Simulation summary

| Crystal | Space group | Theory | Theoretical energy band gap [eV] |
|---|---|---|---|
| rhombohedral Tl4Ce3NpS8 | R-3m | HSE06 | 2.4 |